Calculated properties

| formula | space group | theory | remark | result |
|---|---|---|---|---|
| Bi2Ge3O9 | P63/m | revPBE | - | cell volume (28 atoms) 470.1 Å³ |
| HfOS | P213 | r2SCAN+rVV10 | - | cell volume 181.7 Å³; number of atoms in the cell 12 |
| CsNdNi4As4 | C2/m | MACE-MPA-0 (machine-learned potential) | - | cell volume (Z = 2) 394.7 Å³ |
| NiU3O10 | P-1 | r2SCAN+U | - | cell volume 201.6 Å³; number of formula units Z 1 |
| NbNi2Si2 | P4/mbm | SOGGA11 | - | cell volume (10 atoms) 131.4 Å³ |
| Rb3LiTl4Br8 | C2/m | r2SCAN+rVV10 | - | cell volume 1149 Å³; number of atoms in the cell 32; volume per atom 35.91 Å³ |
| VMnFe4Si2 | I41/amd | DFT-PBE | - | cell volume (32 atoms) 352.0 Å³ |
| galena (lead sulphide) | Fm-3m | DFT (LDA) | - | cell volume 199.2 Å³; number of formula units Z 4 |
| NiB2 | Pmmn | HISS | - | cell volume 45.87 Å³; number of atoms in the cell 6 |
| Ga2O3 | Pbcn | DFT-PBE | - | cell volume 196.9 Å³; number of formula units Z 4 |
| Nb10Ge6C | P-31m | DFT-r2SCAN | - | cell volume (Z = 1) 271.0 Å³; volume per atom 15.94 Å³ |
| Pb3MgSe4 | R-3m | DFT-r2SCAN | - | cell volume (hexagonal axes) 652.6 Å³; number of atoms in the cell 24 |
| La3Mg | I4/mmm | DFT-r2SCAN | - | cell volume (16 atoms) 536.5 Å³ |
| Pt8Ga7Sn8Sb | F-43m | DFT-r2SCAN | - | cell volume 1951 Å³; number of atoms in the cell 96 |
| CsPd5GaTe2 | P4/mmm | r2SCAN+rVV10 | - | cell volume (Z = 1) 199.2 Å³ |
| NiIr2 | Immm | DFT-r2SCAN | - | cell volume 78.18 Å³; number of atoms in the cell 6; volume per atom 13.03 Å³ |
| NaCl-type cadmium(II) telluride | - | DFT (LDA) | - | cell volume (Z = 4) 213.1 Å³; volume per atom 26.63 Å³ |
| RuCu | R-3m | AM05 | - | cell volume (hexagonal axes, 6 atoms) 75.09 Å³; volume per atom 12.52 Å³ |
| Fe2PI | R-3m | DFT-PBE | - | cell volume (hexagonal axes) 209.9 Å³; number of atoms in the cell 12 |
| VCrIr6 | P4/mmm | OFR2 | - | cell volume 109.3 Å³; number of formula units Z 1; volume per atom 13.67 Å³ |
| Sr2MgAs2 | Cmc21 | DFT-PBEsol | - | cell volume 560.9 Å³; number of formula units Z 4 |
| BaAu2VSe4 | I222 | DFT-r2SCAN | - | cell volume 446.6 Å³; number of formula units Z 2 |
| CsBrF2 | R-3m | PET-MAD-S 1.6 (machine-learned potential) | - | cell volume (hexagonal axes, 12 atoms) 283.0 Å³ |
| SnGe | F-43m | DFT-PBEsol | - | cell volume 228.6 Å³; number of formula units Z 4 |
| LiNi4O5 | C2/m | DFT-r2SCAN | - | cell volume (Z = 4) 350.0 Å³; volume per atom 8.750 Å³ |
| LiCuNpO4 | Imma | DFT-r2SCAN | - | cell volume 355.3 Å³; number of formula units Z 4; volume per atom 12.69 Å³ |
| K2PdO2 | Immm | PET-OMat-S (machine-learned potential) | - | cell volume 168.9 Å³; number of formula units Z 2 |
| InBP2 | R3m | DFT-r2SCAN | - | cell volume (hexagonal axes, 12 atoms) 219.2 Å³ |
| Fe3O4 (ferrosoferric oxide) | Fd-3m | DFT-PBEsol | doubtful: the run may have ended in a false, metastable or unconverged electronic or spin state | cell volume 520.9 Å³; number of formula units Z 8 |
| CsInBr3 | P21/c | r2SCAN+rVV10 | - | cell volume (Z = 4) 809.0 Å³; volume per atom 40.45 Å³ |
| Na3Mn2Sb2As2 | P4mm | DFT-PBE | - | cell volume (Z = 1) 222.3 Å³; volume per atom 24.70 Å³ |
| Sr2MgO2Cl2 | I4/mmm | r2SCAN+rVV10 | - | cell volume (Z = 2) 247.5 Å³ |